Simulation summary

With r2SCAN+rVV10, we obtain for tantalum(V) oxide [I4_1/amd] a V_avg (vs. Li, lower cutoff 0.05 V) of 0.82 V, a specific capacity for lithium down to 0.05 V of 607 mAh/g and a relative volume change upon reaction with lithium down to 0.05 V of 61 %.